We ran HSEsol on tetragonal NaBiCu₂₃As₇S₃₂ (No. 111) and found that its net spin moment is 0.00 μB/atom.
We ran r2SCAN on Ta substituting for Pt in PtN2 (Pa-3) (1 in 8) and found that its energy of substitution is -0.52 eV.
We ran r2SCAN on hexagonal BaGa₄O₇ (No. 176) and found that its closest Ga–O contact distance is 1.85 Å and its closest Ba–O contact distance is 2.83 Å.
We ran r2SCAN+rVV10 on amorphous ZnInHfGeOx (Zn:In:Hf:Ge = 40:28:18:14) (remark: a learned potential made the glass) and found that its Born effective charge averaged over Ge atoms is 3.43 e, its Born effective charge averaged over Hf atoms is 4.82 e, its Born effective charge averaged over In atoms is 3.27 e, its Born effective charge averaged over O atoms is -2.14 e and its Born effective charge averaged over Zn atoms is 2.17 e.
We ran r2SCAN+rVV10 on orthorhombic BeHfTe (No. 63) and found that its formation energy is -0.66 eV/atom.
We ran r2SCAN+rVV10 with HSE06 band edges on a Hf vacancy in orthorhombic HfSnS₃ (No. 62) (at the allowed chemical potentials that minimize its formation energy) (remark: further charges may be stable) and found that its formation energy at the VBM for charge state -4 is 5.96 eV.
We ran r2SCAN on Ba6Pt2Ag (R3) and found that its modulus of rigidity is 8.3 GPa, its Young's modulus is 21.4 GPa, its Poisson ratio (ν) is 0.29, its density ρ is 5.21 g/cm3, its bulk modulus of elasticity is 16.6 GPa and its universal anisotropy is 0.25.
We ran r2SCAN with HSE06 band edges on a B vacancy in monoclinic Ba₂Sc₂(B₂O₅)(BO₃)₂ (No. 15) (on the 8f position with (x, y, z) = (0.05, 0.33, 0.91)) and found that its zero-phonon transition energy for electron capture by the q = -2 defect is 2.77 eV, its Franck-Condon shift dFC for capture of an electron by a center of charge -2 is 1.42 eV, its average phonon energy ⟨ħω⟩ for electron trapping at a defect of charge -2 is 60 meV, its lower-bound estimate of the Huang–Rhys parameter S for electron trapping in charge state -2 is 23.6, its classical ΔEb for nonradiative electron capture at charge -2 is 0.32 eV and its emission peak energy for radiative electron capture in charge state -2 is 1.35 eV.